Simulation summary

Formula; Space group; Functional; ΔEf [eV atom⁻¹]; lab value
CaRh₄Bi₁₂; Im-3, No. 204; r²SCAN+rVV10; -0.27; -
TiP-type HfAs; P6₃/mmc, No. 194; r2SCAN meta-GGA; -1.15; -
TaNb₁₄Sn; P4/mmm, No. 123; r2SCAN meta-GGA; -0.04; -
Cu3MnS4; Pmn21; r2SCAN meta-GGA; -0.46; -
BaSr₂Mg; Fm-3m, No. 225; SCAN; 0.05; -
LiScTiCoCu2Al3; Pm; PET-OMat-S (machine-learned potential); -0.34; -
Fe₂Ni₂₁B₆; Fm-3m, No. 225; r2SCAN meta-GGA; -0.22; -
FePTe; P2₁/c, No. 14; HSE06 hybrid DFT; -0.09; -
InGaAlP₃; Imm2, No. 44; PET-OMAD-S+D3(BJ) (machine-learned potential); -0.33; -
Li₂Sn₂S₃; C2/m, No. 12; r²SCAN+rVV10; -0.90; -
monoclinic CuF₂; P2₁/c, No. 14; r²SCAN+rVV10; -1.85; formation enthalpy -542.7 kJ/mol (298 K)
Rh2Sn6Ge; P-3m1; r2SCAN meta-GGA; -0.21; -